Calculated properties

Q: What does r2SCAN give for a dilute Ti solute in Zr3Ge (P42/n) (remark: it replaces Zr; with a chemical potential of 0.0 eV for the replaced atom)?
A: The heat of solution from its element is 0.20 eV.

Q: What does r2SCAN give for an isolated Al impurity in RuIr$_{3}$O$_{8}$ (Immm) (remark: it replaces Ru; with a chemical potential of -1.47 eV for the replaced atom)?
A: The heat of solution from its element is -6.31 eV.

Task: estimate the r2SCAN result for an isolated P impurity in SrRh$_{2}$Ge$_{2}$ (I4/mmm) (remark: it replaces Ge; with a chemical potential of -1.63 eV for the replaced atom).
Answer: heat of solution from its element -2.23 eV

Task: estimate the r2SCAN result for an isolated In impurity in Ti$_{3}$NbN$_{4}$ (Pm-3m) (remark: it replaces Nb; with a chemical potential of -1.65 eV for the replaced atom).
Answer: heat of solution from its element 2.49 eV

Task: estimate the r2SCAN result for an isolated Al impurity in TaFe$_{2}$ (P6$_{3}$/mmc) (remark: it replaces Fe; with a chemical potential of -0.05 eV for the replaced atom).
Answer: heat of solution from its element -0.86 eV

Task: estimate the r2SCAN result for a dilute Ca solute in Cu3Ag (P4/mmm) (remark: it replaces Ag; with a chemical potential of 0.0 eV for the replaced atom).
Answer: heat of solution from its element 0.19 eV

Q: What does r2SCAN give for an isolated Bi impurity in Ta$_{3}$Al$_{2}$C (P4$_{1}$32) (remark: it replaces Al; with a chemical potential of -0.42 eV for the replaced atom)?
A: The heat of solution from its element is 2.87 eV.

Q: What does r2SCAN give for a dilute Y solute in Cu (Fm-3m) (remark: it replaces Cu)?
A: The heat of solution from its element is 1.05 eV, the heat of solution at saturation is 2.21 eV, the change of volume is 16.4 Å³ per solute atom and the strongest binding with a neighbouring vacancy is 0.97 eV.

Q: What does r2SCAN give for a dilute P solute in Sr3Al2Ge2 (Immm) (remark: it replaces Ge; with a chemical potential of -1.37 eV for the replaced atom)?
A: The heat of solution from its element is -1.97 eV.